Calculated properties

sphalerite ZnTe by PBEsol+D3(BJ) => hole effective mass (harmonic mean over directions) 0.193 m_0; vs experiment: hole mass = 0.6 m_e (zincblende)
YTl3F6 (P21/c) by r2SCAN => net magnetization 0.00 Bohr magnetons per atom
3R-RhCuO2 by PET-OMat-S (machine-learned potential) => compression modulus 157 GPa
PbGe2Br3Cl3 (P1) by r2SCAN => optical permittivity ε_opt 4.41
Hg2Zn2(SO4)3 (R-3c) by r2SCAN+rVV10 => average volume per atom 13.6 Å^3/atom
NbTaO5 (Pmn21), -3% biaxial strain in the (001) plane by HSE06@PBE => calculated direct gap Eg,dir 4.493 eV
TiZrBr2, two-dimensional crystal, two layers, turned 180°, Br over Ti by LDA => average DOS within approximately ±0.2 eV of the Fermi level 0.605 states/eV per atom, interlayer binding energy Eb of the two sheets 0.173 J m-2
VDyO4 (I41/amd) by PBEsol => weighted surface energy of the Wulff shape 0.71 J m-2, Wulff area fraction of the main facet family 67 %, flatness of the minimum-surface-energy crystal shape 1, elongation of the equilibrium morphology 1.84, equilibrium morphology sphericity 0.83, 5 nm particle formation energy -3.019 eV/atom
Mo3Zn2Li2N6 (P3m1) by PBEsol => density 7.09 g cm⁻³
BaLiSb (P63/mmc) by r2SCAN => density 4.58 g cm⁻³, formation energy with respect to competing phases -65 meV/atom, cohesive energy of the solid 3.20 eV/atom
HfSrRb2O4 (I-4) by r2SCAN => net magnetization 0.00 Bohr magnetons per atom
PtBr4 (Fdd2) by r2SCAN+rVV10 => net magnetization 0.00 Bohr magnetons per atom
antifluorite Li2S, at 20 GPa by GLLB-SC => calculated band gap Eg 5.19 eV
PtPbO3 (P63) by HSE06 => calculated Eg (direct) 3.27 eV, density 9.22 g cm⁻³
InScN2 (R-3m), +2.4% biaxial strain in the (10-10) plane, other dimensions held by PBEsol => mean nearest-neighbour distance 2.278 angstrom, shortest N nearest-neighbour distance 2.258 angstrom, maximum distance from N to its first-shell neighbors 2.369 angstrom
LaRh2Si2N (I4/mmm) by r2SCAN => density 7.24 g cm⁻³, formation energy with respect to competing phases -19 meV/atom, cohesive energy of the solid 6.09 eV/atom, DOS(EF) 0.34 per eV per atom